With PET-MAD-S 1.6 (machine-learned potential), we obtain for In3PAs2 [Imm2] a bulk modulus of 58 GPa. Calculations on Co12Li2P7 [P-6] with r²SCAN yield a magnetic moment of 0.00 μB per atom. With HSE, we obtain for a tin vacancy next to a potassium dopant on a tin site in romarchite (SnO) (remark: shallow levels aren't counted) an only stable charge of -3 e. Calculations on a (100)-oriented Ge surface [P43212] (slab thickness 8.9 Å, H-passivated) with optB88-vdW yield a surface ionization energy of 5.11 eV.